GaN₃V₄ in P6₃/mmc by LDA → net moment 0.00 μB per formula unit
MgMn₃STe₃ in C2 by LDA → total magnetic moment 0.00 μB/formula unit
Ag₂BeSe₄Si in I4̄ by r²SCAN → total magnetic moment 0.00 μB per formula unit
Ag₂As₄Fe₃Hf in Pm by r²SCAN+rVV10 → total magnetic moment 0.00 μB per formula unit
AlBeH₅ in P2₁ by r²SCAN → total magnetic moment per formula unit 0.00 μB
MgSc₄Zn in P4/mmm by r²SCAN → total magnetic moment 0.00 μB/formula unit
Bi₂IPt in Pmma by r²SCAN → magnetic moment 0.00 μB/formula unit
InPd₆V in P4/mmm by rVV10 (remark: other calculations of this phase find no net moment) → net moment 0.59 μB per formula unit
La₂NaO₆Os in P2₁/c by r²SCAN → total spin moment per formula unit 0.00 μB
Sn2PI in R-3m by r²SCAN → net moment 0.00 μB/formula unit
Ni₂Sr in P3̄m1 by r²SCAN+rVV10 (remark: the magnetic order is undecided) → magnetic moment per formula unit 0.50 μB
NiAs-type PbPt by r²SCAN+rVV10 → total spin moment per formula unit 0.00 μB
FeIrZn in Imm2 by r²SCAN → net moment 3.7 μB per formula unit
Co₅Mn₃Ni₂ in P3m1 by r²SCAN (remark: doubtful; another spin order may be lower) → total magnetic moment 20.01 μB per formula unit
F₂LiO₂V in P2₁/c by r²SCAN → net magnetic moment 0.00 μB per formula unit
Sr3Cr2O8 in R-3m by r²SCAN+U → net magnetic moment 2.00 μB per formula unit
MnN₂Ta in Cmcm by r²SCAN → net magnetic moment 0.00 μB per formula unit
ε-FeHO₂ by r²SCAN (remark: other calculations of this phase find no net moment) → magnetic moment 5.0 μB per formula unit
LuS₂Tl in R3̄m by r²SCAN → total spin moment per formula unit 0.00 μB
potassium hexafluoronickelate in Fm3̄m by r²SCANh → net magnetic moment 0.00 μB per formula unit
cadmium aluminate in R3m by r²SCAN → total spin moment 0.00 μB per formula unit
CuFeIn₂O₅ in P6̄m2 by r²SCAN+U → total magnetic moment 0.00 μB per formula unit
Ca2Co3As4 in P-4m2 by r²SCAN+rVV10 → total spin moment per formula unit 2.42 μB
Co₂Cu₂Ru in I4/mmm by r²SCAN+rVV10 (remark: another spin order may be lower) → net magnetic moment 3.33 μB per formula unit